First-principles data

We ran r²SCAN + spin-orbit coupling on monoclinic KN2SO2F5 (P21/m) and found that its spin-orbit-induced spin splitting in the valence band is 0.00 meV, its valence-band linear Rashba/Dresselhaus spin-splitting coefficient is 0.00 eV Å, its spin-orbit-induced spin splitting in the conduction band is 0.00 meV and its conduction band spin splitting parameter αc is 0.00 eV Å.

When trigonal MgZrPd2Al2 (P-3m1) is calculated with DFT (r2SCAN), the main component Vzz of the EFG tensor at Al is 3.87 ×10²¹ V/m², the EFG asymmetry parameter η at the Al site is 0.00, the magnitude of CQ(Al) is 13.7 MHz and the highest Al NQR frequency is 4.12 MHz.

We ran DFT (r2SCAN) on monoclinic Cd3ZnSe3Te (Cm) (at 1.5 GPa) and found that its volume is 27.9 Å³/atom.

We ran DFT (r2SCAN) on hexagonal Sc3IrIn3Si2 (P-62m) and found that its Fermi-level DOS projected onto Sc 3d orbitals (per eV per Sc atom) is 0.53, its Fermi-level DOS projected onto Ir 5d orbitals (per eV per Ir atom) is 0.15, its Fermi-level DOS projected onto In 5s orbitals (per eV per In atom) is 0.013, its Fermi-level DOS projected onto In 5p orbitals (per eV per In atom) is 0.11 and its Fermi-level DOS projected onto Si 3p orbitals (per eV per Si atom) is 0.063.

When AmCl2 (P21/c) is calculated with DFT (r2SCAN) (remark: doubtful), the lowest q = 0 optical phonon frequency ν_opt (minus sign if imaginary) is 45.43 cm⁻¹.

We ran DFT (r2SCAN) on monoclinic Mn2NbTe3 (P21/m) and found that its average spin moment ms per Nb site including the moments it induces is 1.47 μ_B.

When RbKCu2C4 (P-4m2) is calculated with DFT-LDA (remark: doubtful), the directionally averaged hole effective mass (harmonic mean) is 1.184 m_e.

When chalcopyrite BeGeP2 is calculated with r²SCAN's bands fitted to HSE06's (with spin-orbit coupling), the bandgap of the input band structure (HSE06 with SOC) is 1.48 eV.

We ran DFT (r2SCAN) on orthorhombic Ba2TaN3 (Cmcm) (remark: has imaginary modes) and found that its maximum imaginary frequency in the phonon spectrum (given as negative) is -82 cm⁻¹, its maximum phonon frequency is 1003 cm⁻¹ and its highest LO phonon frequency at Γ is 1003 cm⁻¹.

We ran hybrid DFT (HSE06) on rhombohedral Cd2MnPuO6 (R-3) and found that its calculated band-gap energy is 2.43 eV.

We ran DFT (PBEsol) on the (0 0 1) surface plane of orthorhombic SrMg2Pt (Cmcm) (8.1 Å film) and found that its surface energy σ is 0.79 J/m^2.

We ran DFT (r2SCAN) on orthorhombic RuPt (Pmmn) and found that its ε″ (interband, 0.5 eV) is 120, its ε″ (interband, 0.75 eV) is 112, its ε″ (interband, 1 eV) is 136, its ε″ (interband, 1.25 eV) is 101, its ε″ (interband, 1.5 eV) is 67 and its ε″ (interband, 2 eV) is 36.